formula	symmetry	theory	remark	total energy with respect to the CsCl structure type [meV per atom]
PdCu	No. 166	r2SCAN+rVV10	doubtful: it includes the strain energy of another functional's geometry	39.80